First-principles data

We ran DFT-PBEsol on theta-Al<sub>2</sub>Cu (at 3 GPa) and found that its lowest optical phonon at the zone centre (negative if imaginary) is 149.7 cm⁻¹, its mean linear thermal expansion coefficient at 300 K is 13.06 10⁻⁶/K, its thermal expansion coefficient across the c axis at 300 K is 10.59 10⁻⁶/K, its thermal expansion coefficient along the c axis at 300 K is 18.02 10⁻⁶/K, its mean Grüneisen parameter at 300 K is 1.770 and its heat capacity at constant pressure at 300 K is 70.05 J/(mol K). Experimentally, Al2Cu (I4/mcm) at ambient pressure has a linear thermal expansion coefficient of 16.1 10⁻⁶/K and a heat capacity of 73.56 J/(mol K) (290 to 373 K, mean over 17-100 C).